{"compound": "Zn₄TeSe₃", "space_group": "P-43m", "method": "r2SCAN", "remark": "signs depend on the cell's orientation", "NLO coefficient d14 [pm/V]": -27.4}
{"compound": "BaPt₂In₅", "space_group": "Immm", "method": "Eliashberg theory (on r2SCAN's linear response, with PBEsol's spin-orbit correction)", "Sommerfeld coefficient γ (r2SCAN, SOC-corrected where applicable) [mJ/(mol K²)]": 6.64, "Tc (anisotropic Eliashberg, r2SCAN, any SOC correction included) [K]": 0.0, "electron-phonon coupling strength": 0.301, "isotropic Eliashberg Tc (r2SCAN, SOC-corrected where applicable) [K]": 0.0, "λ × mean-squared phonon energy from r2SCAN (SOC correction included, if any) [meV²]": 36, "ωln [meV]": 8.9}
{"compound": "Mg2ZnGeO4", "space_group": "C2/m", "method": "HSE06+BSE", "binding energy E_bind of the lowest momentum-direct exciton [eV]": 0.726, "lowest bright exciton energy [eV]": 2.800, "threshold energy for strong absorption (10 per micrometer) [eV]": 2.658, "reflectivity at 589 nm [%]": 17.76, "index of refraction at 589 nm": 2.457}
{"compound": "NbTe₄ (100) [P4/mcc] contact on Zr₃GeO₈ (101) [I-42m]", "method": "r2SCAN+rVV10 with HSE06 band edges", "remark": "this method failed a lab check: a barrier's change between two metals on one substrate", "barrier height ΦBn [eV]": 3.66, "barrier height ΦBp [eV]": 2.06}
{"compound": "La2Rh3Au", "space_group": "R-3m", "method": "r2SCAN", "remark": "metallic, and in good metals electrons carry most of the heat", "κe (Wiedemann–Franz, 300 K) [W/(m·K)]": 15, "Pugh's ratio B/G": 3.37, "longitudinal speed of sound [km s⁻¹]": 4.13, "transverse acoustic velocity [km s⁻¹]": 1.91, "Debye-averaged speed of sound [km s⁻¹]": 2.15, "TD [K]": 238, "minimum lattice contribution to the thermal conductivity [W/(m·K)]": 0.61}
{"compound": "Ac4AlTe3", "space_group": "Pm-3m", "method": "r2SCAN+rVV10", "small-sphere absorption in water over the 400–700 nm range [μm²/μm³]": 24, "small-sphere absorption in water over the 700–1350 nm range [μm²/μm³]": 12}
{"compound": "Ca₆BiO₈", "space_group": "Fm-3m", "method": "r2SCAN", "spin contribution to the total magnetic moment with SOC [μB per formula unit]": 0.57}
{"compound": "Mg₄PdAu₃ (10-11) surface", "space_group": "R-3m", "system": "a half layer of Au termination above Mg, Au, Mg and Pd", "method": "r2SCAN", "specific surface energy [J/m²]": 1.19}
{"compound": "Ra₃Zn₂Ga", "space_group": "C2/c", "method": "r2SCAN", "average energy of a set of vacancies [eV]": 0.94}
{"compound": "Hf2(CN2)N2", "space_group": "P-3m1", "system": "Si on N's site, site 2c at 0 0 0.15", "method": "r2SCAN with HSE06 band edges", "remark": "further charges may be stable", "number of unpaired electrons per defect of charge +3": 0.00, "number of unpaired electrons per defect of charge +1": 0.00, "number of unpaired electrons per defect of charge 0": 1, "number of unpaired electrons per defect of charge -1": 0.00}
{"compound": "InTa(PO4)2(SO4)", "space_group": "Cc", "system": "O vacancy, site 4a at 0.44 0.45 0.36", "method": "HSE06", "remark": "further charges may be stable", "transition level ε(0/2+) measured from the VBM [eV]": 3.11, "transition level ε(0/2+) measured down from the CBM [eV]": 1.93}
{"compound": "La₂H₄S", "space_group": "R-3m", "system": "300 K", "method": "r2SCAN", "a-axis lattice thermal conductivity [W/(m·K)]": 18, "b-direction phonon thermal conductivity kph [W/(m·K)]": 18, "phonon thermal conductivity parallel to c [W/(m·K)]": 11}
{"compound": "Pd₃TlH", "space_group": "Pm-3m", "method": "r2SCAN + SOC", "remark": "The undoped crystal's own electrons and holes change the coefficient by 10 μV/K or more up to 10²¹ per cm³ at 300 K, up to 10²¹ at 600 K and up to 10²¹ at 900 K, and the second set's often at heavier doping and lower temperature too. Those values hang on the overlap, and on giving electrons and holes the same relaxation time. r2SCAN can close a real gap. HSE06 gives these bands no gap", "σ/τ (undoped, 300 K) [×10¹⁸ per Ω m s]": 140, "σ/τ (undoped, 600 K) [×10¹⁸ per Ω m s]": 140, "σ/τ (undoped, 900 K) [×10¹⁸ per Ω m s]": 140}
{"compound": "Zr₂RuO₆", "space_group": "P2₁/c", "method": "r2SCAN", "mean atomic volume [A^3/atom]": 11.5}
{"compound": "RbCdScTe₃", "space_group": "Cmcm", "method": "r2SCAN+rVV10", "crystal density [g cm⁻³]": 5.21, "energy above the convex hull of competing phases [meV/atom]": 16, "cohesion energy [eV atom⁻¹]": 3.45}
{"compound": "Ca₂ScVO₆", "space_group": "P2₁/c", "method": "r2SCAN", "average second-order on-site IFC of Ca atoms [N/m]": 117, "average second-order on-site IFC of Sc atoms [N/m]": 263, "average second-order on-site IFC of V atoms [N/m]": 342, "average second-order on-site IFC of O atoms [N/m]": 182}
{"compound": "Nb₂Ru", "space_group": "Fmmm", "method": "MACE-MPA-0 (machine-learned potential)", "highest zone-center phonon frequency of the computed cell [1/cm]": 248.0}
{"compound": "Ba₃Re₂O₉", "space_group": "R-3m", "method": "HSE06", "crystal density [g cm⁻³]": 7.82}
{"compound": "GdUTe6", "space_group": "Amm2", "method": "r2SCAN+rVV10", "energy per unit area required to peel a layer from the bulk [meV/Å²]": 23.6, "E_exf (no vdW term) [meV/Å²]": 6.26}
{"compound": "Au14ZnSn", "space_group": "P4/mmm", "system": "119Sn Mössbauer spectrum", "method": "r2SCAN", "Sn IS vs. CaSnO₃ or SnO₂ [mm/s]": 1.93, "electric quadrupole splitting at the tin nucleus [mm/s]": -0.07, "zz component of the Sn electric-field-gradient tensor in its principal axis system [×10²¹ V/m²]": 0.82, "Sn-site field-gradient asymmetry parameter": 0.00}
{"compound": "Li₁₂Ca₂La₂Te₃", "space_group": "P4/nmm", "method": "PBEsol", "mean atomic volume [A^3/atom]": 25.3}
{"compound": "Ba2Ge3Si", "space_group": "P-3m1", "method": "r2SCAN+rVV10", "mean atomic volume [A^3/atom]": 26.9}
{"compound": "amorphous Si0.8Ta0.2O1.28N0.55 on GaN", "method": "r2SCAN with hybrid band edges", "remark": "a learned potential made the glass", "valence band offset (semiconductor relative to the insulator) [eV]": 0.862}
{"compound": "In₂GaP₂As", "space_group": "Cm", "method": "PBEsol", "mean atomic volume [A^3/atom]": 24.4}